Computed values

compound	space group	system	functional	number of unpaired electrons outside 4f shells in charge state 0	number of unpaired electrons outside 4f shells in charge state -1	number of unpaired electrons outside 4f shells in charge state -3
WMoO6	Amm2	Sm on W's site	r²SCAN with HSE06 band edges	1	0.00	0.00